We ran r²SCAN on Ag12SnGeS2O16 in I-4m2, tetragonal and found that its unit-cell volume (64 atoms) is 910.5 Å³.
We ran r2SCAN+U on MgCoGe2O6 in C2/c and found that its unit-cell volume (Z = 4) is 439.2 Å³.
We ran PET-MAD-S 1.6 (machine-learned potential) on Mg3Cd3Zn6Se11S in P31m, trigonal and found that its unit-cell volume is 595.8 Å³ and its number of formula units Z is 1.
We ran r2SCAN+U on MnHfF6 in Fm-3m, cubic and found that its unit-cell volume (32 atoms) is 556.2 Å³.
When Al7P4Sb3 in R3, rhombohedral is calculated with GGA-PBEsol, the unit-cell volume (hexagonal axes) is 997.7 Å³, the number of atoms in the cell is 42 and the volume per atom is 23.75 Å³.
When Mg3Cu2Ag3 in P-62m is calculated with SevenNet-0 (machine-learned potential), the unit-cell volume is 137.8 Å³ and the number of atoms in the cell is 8.
When Hg2Ga2S3Se in R3m, rhombohedral is calculated with rev-vdW-DF2, the unit-cell volume (hexagonal axes) is 627.7 Å³, the number of formula units Z is 3 and the volume per atom is 26.16 Å³.
We ran r2SCAN+rVV10 on LiCl in F-43m and found that its unit-cell volume (Z = 4) is 160.6 Å³.
We ran GGA-PBEsol on Ti6Mn5Al in Immm, orthorhombic and found that its unit-cell volume is 315.2 Å³ and its number of formula units Z is 2.
When Ti3GeTe8 in P2, monoclinic is calculated with MACE-MPA-0 (machine-learned potential), the unit-cell volume (Z = 1) is 334.7 Å³ and the volume per atom is 27.90 Å³.
When Ga6P2As3Sb in P-4m2 is calculated with DFT-LDA, the unit-cell volume (Z = 1) is 266.4 Å³ and the volume per atom is 22.20 Å³.
When CoAuInSb in P2/m is calculated with GGA-PBEsol, the unit-cell volume is 154.5 Å³ and the number of formula units Z is 2.
When KPrSnSe3 in P3m1, trigonal is calculated with r2SCAN+rVV10, the unit-cell volume (Z = 1) is 180.7 Å³.
When Li5Ti8O16 in P1 is calculated with r2SCAN+rVV10, the unit-cell volume (29 atoms) is 276.7 Å³.
We ran r²SCAN on CsNa2VS4 in I-42m, tetragonal and found that its unit-cell volume is 451.4 Å³, its number of atoms in the cell is 16 and its volume per atom is 28.21 Å³.
We ran HSE on η-AuSn4 in Ccce, orthorhombic and found that its unit-cell volume (Z = 4) is 507.3 Å³ and its volume per atom is 25.36 Å³.
When La2InGa in P4/mmm, tetragonal is calculated with WC, the unit-cell volume is 112.2 Å³ and the number of atoms in the cell is 4.
When LiNbIrSn in F-43m, cubic is calculated with r²SCAN, the unit-cell volume (16 atoms) is 257.0 Å³.
We ran r²SCAN on Ba2ZrGe2O8 in P4bm, tetragonal and found that its unit-cell volume (Z = 2) is 429.5 Å³.
When MgAg2Al in Fm-3m, cubic is calculated with LAK, the unit-cell volume (Z = 4) is 284.5 Å³ and the volume per atom is 17.78 Å³.
When Ca2CrSnO6 in P21/c, monoclinic is calculated with GGA-PBE, the unit-cell volume (Z = 2) is 235.4 Å³.
We ran r²SCAN on Na2HgSnCl6 in R3, rhombohedral and found that its unit-cell volume (hexagonal axes, 30 atoms) is 797.7 Å³ and its volume per atom is 26.59 Å³.
We ran AM05 on SrIr3Ga2 in P6/mmm, hexagonal and found that its unit-cell volume (Z = 1) is 104.4 Å³.
When TiMoReTe6 in Cm is calculated with r2SCAN+rVV10, the unit-cell volume is 470.7 Å³ and the number of formula units Z is 2.